Task: estimate the r2SCAN+rVV10 result for PtGeTe (Pca2₁, #29).
Answer: unit-cell volume 247.6 Å³ and number of atoms in the cell 12

Q: What does r2SCAN+SOC give for TiTa2Nb5 (I4/mmm)?
A: The unit cell volume (16 atoms) is 286.0 Å³.

Q: What does PBE+U give for BaSr₃V₄O₁₂ (P4/mmm, #123)?
A: The unit-cell volume is 243.4 Å³ and the number of formula units Z is 1.

Q: What does r2SCAN+rVV10 give for In2Te (I4/mmm)?
A: The cell volume (Z = 2) is 171.9 Å³.

Task: estimate the hybrid DFT (HSE06) result for Sn4Si2TeSe (P-6m2).
Answer: volume of the conventional unit cell 198.1 Å³ and number of formula units Z 1

Q: What does DFT (r2SCAN) give for LiBaBi (P4/nmm, #129)?
A: The cell volume V is 196.9 Å³ and the number of formula units Z is 2.

Task: estimate the PET-OMat-S+D3(BJ) (machine-learned potential) result for trigonal Te (P3221).
Answer: unit cell volume (3 atoms) 98.23 Å³

Task: estimate the r2SCAN+U result for NiReO₄ (Cmmm, #65).
Answer: unit cell volume (12 atoms) 127.1 Å³

Q: What does SevenNet-0 (machine-learned potential) give for PdTa₂O₆ (Cmmm, #65)?
A: The unit-cell volume is 447.5 Å³ and the number of formula units Z is 4.

Q: What does r2SCAN+rVV10 give for Fr₂KSb (Pmn2₁, #31)?
A: The cell volume V is 366.8 Å³ and the number of atoms in the cell is 8.

Q: What does DFT (PBEsol) give for Ba₃SrFe₂S₉ (P3m1, #156) (remark: not the ground state)?
A: The unit cell volume is 351.5 Å³ and the number of formula units Z is 1.

Q: What does DFT (PBE) give for cubic pyrochlore lead pyrotantalate?
A: The unit cell volume (88 atoms) is 1266 Å³.

Task: estimate the DFT (PBEsol) result for antiperovskite Sr3SnO (Pm-3m).
Answer: volume of the unit cell (5 atoms) 132.7 Å³

Task: estimate the DFT-LDA result for La2O2Se (P-3m1).
Answer: unit cell volume (Z = 1) 98.44 Å³

Task: estimate the HISS result for Ag₃AuCu₂Sn₂ (Amm2, #38).
Answer: unit cell volume 280.3 Å³, number of formula units Z 2 and volume per atom 17.52 Å³

Task: estimate the DFT (PBEsol) result for SrMgAuAg (R3m, #160).
Answer: unit cell volume (hexagonal axes, 12 atoms) 295.9 Å³ and volume per atom 24.66 Å³

Task: estimate the hybrid DFT (HSE06) result for Mg₃WN₄ (P6₃mc, #186).
Answer: unit cell volume (16 atoms) 204.8 Å³ and volume per atom 12.80 Å³

Task: estimate the DFT (r2SCAN) result for Ni2Ir3Zn3 (Cmmm).
Answer: cell volume V 208.0 Å³, number of atoms in the cell 16 and volume per atom 13.00 Å³

Q: What does CHGNet 0.3.0 (machine-learned potential) give for B1 zirconium nitride?
A: The unit cell volume (8 atoms) is 98.27 Å³.

Task: estimate the PET-MAD-S 1.6 (machine-learned potential) result for LuInSe₂ (R3m, #160).
Answer: conventional cell volume (hexagonal axes, Z = 3) 331.8 Å³ and volume per atom 27.65 Å³

Q: What does r2SCAN+rVV10 give for CH₅N₅O (Fdd2, #43)?
A: The unit cell volume (192 atoms) is 1659 Å³.

Q: What does DFT (r2SCAN) give for YZrS₂ (P4/mmm, #123)?
A: The conventional cell volume is 77.72 Å³ and the number of atoms in the cell is 4.

Q: What does DFT (PBE) give for Ni2AsSb (P-6m2)?
A: The cell volume is 64.46 Å³ and the number of formula units Z is 1.

Q: What does rigid-ion Morse (force field) give for Ni₂SnO₄ (Fd3̄m, #227) (remark: not the ground state)?
A: The unit cell volume is 634.6 Å³, the number of formula units Z is 8 and the volume per atom is 11.33 Å³.